Formula, Symmetry, Case, Functional, Remark, Result
KAg2NbSe4, Ama2, -, r²SCAN+rVV10, -, energy spacing of the two uppermost valence bands 0.07 eV
C10H14B2CdCl4N2O4, P-1, -, r²SCAN+rVV10, -, second-order elastic constant C11 26.3 GPa; second-order elastic constant C12 14.9 GPa; second-order elastic constant C13 13.0 GPa; second-order elastic constant C22 39.3 GPa; second-order elastic constant C23 30.0 GPa; second-order elastic constant C33 49.8 GPa
C10H12CdN10O12, P-1, -, r²SCAN+rVV10, -, E_above_hull 288 meV/atom; cohesive energy E_c 4.69 eV atom⁻¹; calculated density 2.27 g cm⁻³
CdMnCl6, R-3m, -, r²SCAN+U+rVV10, -, magnetic moment per atom 0.0 μB per atom
CaAg3Al2, Cmmm, -, HSE06, -, formation energy -0.3 eV atom⁻¹
Pd8SnAs2, C2/m, -, r2SCAN, -, Pd-4d N(E_F) per eV per Pd atom 0.29; Sn-5s N(E_F) per eV per Sn atom 0.069; Sn-5p N(E_F) per eV per Sn atom 0.58; As-4s N(E_F) per eV per As atom 0.069; As-4p N(E_F) per eV per As atom 0.42
cubic Sc2O3, Ia-3, Al_{Sc}-Al_{Sc}, HSE06, -, ε(0/−) − E_v 5.57 eV; E_c − ε(0/−) 0.13 eV
Pb2CoTeO6, P21/c, -, r²SCAN+U, -, shear modulus 41 GPa; elastic modulus (E) 112 GPa
Sr3Rh4Al12, P6_3/mmc, -, r2SCAN, -, EFG V_zz (Sr) 8.93 ×10²¹ V/m²; EFG asymmetry parameter η at the Sr site 0.11; Sr quadrupolar coupling constant C_Q (absolute value) 65.8 MHz; Sr NQR frequency ν_NQR (highest line) 11.0 MHz
LaSb3Te6, P2_1/m, "La_{i}, optimal growth conditions for forming the defect", r²SCAN+rVV10 with HSE06 band edges, further charges may be stable, ΔE_f(q = +3) with the Fermi energy at the VBM 0.59 eV; ΔE_f(q = +2) with the Fermi energy at the VBM 1.26 eV; ΔE_f(q = +1) with the Fermi energy at the VBM 1.48 eV
cubic Y2O3, -, "Al_{Y}, Wyckoff site 8a, (x, y, z) = (0, 0, 0), atomic chemical potentials minimizing the defect formation energy", r²SCAN with HSE06 band edges, further charges may be stable, formation energy for E_F in the middle of the band gap 2.01 eV
NOF, P2_12_12_1, -, r²SCAN+rVV10, -, N–O nearest-neighbor distance 1.11 Å; N–F nearest-neighbor distance 1.69 Å
Pu3I3Cl5, P-62m, -, r²SCAN+U, -, Pu–Cl nearest-neighbor distance 2.82 Å; Pu–I nearest-neighbor distance 3.12 Å
Al6Te2Se3S, P3m1, -, rev-vdW-DF2, doubtful, theoretical electronic band gap 0.9 eV
VFeOsAl, F-43m, -, r²SCANh, -, average volume per atom 12 A^3/atom
Ca2MgZn5, Cmcm, "neutral Mg vacancy, Mg-rich", r2SCAN, -, unrelaxed formation energy E_f 0.64 eV